First-principles data

| formula | symmetry | functional | remark | result |
|---|---|---|---|---|
| C16H6F4N2O2 | P21/c | r²SCAN+D3(BJ) | - | cell volume V 600.4 Å³; number of atoms in the cell 60 |
| Sr2SnSe3 | P-3m1, No. 164 | AM05 | - | cell volume V 175.7 Å³; number of formula units Z 1; volume per atom 29.28 Å³ |
| Nb2MoWS4Se4 | Pm | rVV10 | - | cell volume V 249.2 Å³; number of formula units Z 1 |
| KRhTeSe | R3m, No. 160 | r²SCAN | - | cell volume V (hexagonal axes) 306.7 Å³; number of formula units Z 3; volume per atom 25.56 Å³ |
| LaAu2ZnGe | I-4m2 | PBEsol+D3 | - | cell volume V 201.1 Å³; number of atoms in the cell 10 |
| Pt2Se3Te | P3m1, No. 156 | rVV10 | - | cell volume V 137.2 Å³; number of formula units Z 1 |
| LaPt | P6_3/mmc, No. 194 | r²SCAN | - | cell volume V 106.4 Å³; number of atoms in the cell 4 |
| Re2O7 | P212121 | RPBE | it relaxed far from the starting structure | cell volume V (72 atoms) 1429 Å³ |
| SrSnO3 | R-3 | optB88-vdW | - | cell volume V (hexagonal axes) 450.8 Å³; number of atoms in the cell 30 |
| Zr2CuAs4 | P-4m2, No. 115 | HSE12s+SOC | - | cell volume V (Z = 1) 129.3 Å³ |
| ordered Hg0.2Zn0.8Se0.6Te0.4 | R3m, No. 160 | PBEsol | - | cell volume V (hexagonal axes, 30 atoms) 772.3 Å³ |
| Ba4Pt | Pm-3m | HSE06 | - | cell volume V 263.9 Å³; number of formula units Z 1 |
| HfSi | P6_3/mmc, No. 194 | PBE | - | cell volume V 80.61 Å³; number of atoms in the cell 4; volume per atom 20.15 Å³ |
| V5NbC3N3 | P3m1 | PBE | - | cell volume V (12 atoms) 111.5 Å³ |
| Sr2Mg3O5 | C2/m, No. 12 | r²SCAN | - | cell volume V (Z = 8) 1016 Å³ |
| InI2Cl | Cmcm, No. 63 | r²SCAN+rVV10 | - | cell volume V (Z = 4) 700.3 Å³ |
| Co2TiSe3 | P2_1/m, No. 11 | r²SCAN+rVV10 | - | cell volume V (12 atoms) 234.1 Å³ |
| Ba3In4O9 | R32, No. 155 | r²SCAN | - | cell volume V (hexagonal axes) 740.2 Å³; number of formula units Z 3 |
| Ba3Sc2O5Se | P4/mmm, No. 123 | r²SCAN | - | cell volume V 200.6 Å³; number of atoms in the cell 11 |
| Ba3RaF8 | Pm-3m, No. 221 | PET-MAD-S 1.6 (machine-learned potential) | - | cell volume V 243.8 Å³; number of formula units Z 1; volume per atom 20.32 Å³ |
| LaY2Ru | Pnma, No. 62 | r²SCAN | - | cell volume V (Z = 4) 453.9 Å³; volume per atom 28.37 Å³ |
| CaPdTe | I4_1md, No. 109 | N12 | - | cell volume V (12 atoms) 292.0 Å³; volume per atom 24.33 Å³ |
| ordered CsNa0.5Li0.5Te | P-4m2, No. 115 | PBEsol | - | cell volume V (6 atoms) 220.1 Å³; volume per atom 36.68 Å³ |
| Yb2BiO2(AsO4) | Cmc2_1, No. 36 | r²SCAN | - | cell volume V (40 atoms) 593.6 Å³; volume per atom 14.84 Å³ |